{"compound": "PtNi5", "space_group": "P-3m1", "method": "DFT-PBEsol", "cell volume (Z = 1) [Å³]": 68.69}
{"compound": "ordered ZrPdSn0.25Ge0.25Si0.5", "space_group": "Pm", "method": "DFT-HSE06", "unit cell volume [Å³]": 232.0, "number of atoms in the cell": 12, "volume per atom [Å³]": 19.34}
{"compound": "GdMn6GaGe5", "space_group": "P6mm", "method": "PBE+U", "unit-cell volume [Å³]": 191.0, "number of formula units Z": 1, "volume per atom [Å³]": 14.69}
{"compound": "InHI", "space_group": "Immm", "method": "DFT-r2SCAN", "remark": "doubtful: it relaxed to a cell whose proportions differ from the given one's by over 8%", "cell volume [Å³]": 406.4, "number of formula units Z": 4, "volume per atom [Å³]": 33.87}
{"compound": "Na3CoH6", "space_group": "Fm-3m", "method": "DFT-PBE", "unit cell volume [Å³]": 403.2, "number of formula units Z": 4}
{"compound": "CsNiPO4", "space_group": "P-1", "method": "DFT-r2SCAN", "unit cell volume [Å³]": 232.0, "number of atoms in the cell": 14}
{"compound": "Sc3GaC", "space_group": "Pm-3m", "method": "PBE+rVV10L", "cell volume V [Å³]": 89.27, "number of formula units Z": 1, "volume per atom [Å³]": 17.85}
{"compound": "V5Ga4", "space_group": "I4/mmm", "method": "DFT-r2SCAN", "unit cell volume [Å³]": 253.6, "number of formula units Z": 2}
{"compound": "AgKMnTe2", "space_group": "I-4m2", "method": "SevenNet-l3i5 (machine-learned potential)", "volume of the conventional unit cell [Å³]": 309.9, "number of atoms in the cell": 10}
{"compound": "Na3GaO3", "space_group": "C2/m", "method": "DFT-PBE", "volume of the conventional unit cell [Å³]": 398.1, "number of formula units Z": 4}
{"compound": "MnNbSe4", "space_group": "P-6m2", "method": "rev-vdW-DF2", "volume of the unit cell (Z = 1) [Å³]": 122.0, "volume per atom [Å³]": 20.33}
{"compound": "ZrN", "space_group": "P63/mmc", "method": "CHGNet 0.3.0 (machine-learned potential)", "unit-cell volume [Å³]": 48.91, "number of atoms in the cell": 4}
{"compound": "Ta2Nb4AsP5", "space_group": "Imm2", "method": "DFT-r2SCAN", "conventional cell volume [Å³]": 387.6, "number of formula units Z": 2}
{"compound": "Pd5Ag", "space_group": "P4/mmm", "method": "HISS", "cell volume V [Å³]": 92.29, "number of formula units Z": 1}
{"compound": "NbS2", "space_group": "C2/m", "method": "r²SCAN+D3(BJ)", "unit-cell volume (6 atoms) [Å³]": 115.7, "volume per atom [Å³]": 19.29}
{"compound": "Pb4MgTe3Se2", "space_group": "I4mm", "method": "DFT-PBEsol", "conventional cell volume [Å³]": 607.4, "number of formula units Z": 2}
{"compound": "ordered GaTe0.5S0.5", "space_group": "Ima2", "method": "DFT-PBEsol", "volume of the conventional unit cell (16 atoms) [Å³]": 374.5, "volume per atom [Å³]": 23.40}
{"compound": "RbTlTe2O6", "space_group": "R3m", "method": "r²SCAN+rVV10", "cell volume (hexagonal axes) [Å³]": 425.4, "number of atoms in the cell": 30}
{"compound": "ordered SrZr0.5Ti0.5O3", "space_group": "I4/m", "method": "rigid-ion Morse (force field)", "unit cell volume [Å³]": 261.9, "number of atoms in the cell": 20}
{"compound": "Li3Fe5Cr10O24", "space_group": "Cm", "method": "r²SCAN+U", "cell volume [Å³]": 860.2, "number of formula units Z": 2}
{"compound": "ZrSbSe", "space_group": "Immm", "method": "DFT-r2SCAN", "cell volume [Å³]": 283.1, "number of atoms in the cell": 12, "volume per atom [Å³]": 23.59}
{"compound": "Sc4CoCu3", "space_group": "P4/mmm", "method": "AM05", "volume of the unit cell (8 atoms) [Å³]": 129.1}
{"compound": "CuIn2AsTe2", "space_group": "Cc", "method": "DFT-HSE06", "cell volume V (24 atoms) [Å³]": 718.3}
{"compound": "ordered Hf0.5Ti0.5Se2", "space_group": "P2/m", "method": "DFT (LDA)", "volume of the conventional unit cell [Å³]": 128.9, "number of atoms in the cell": 6}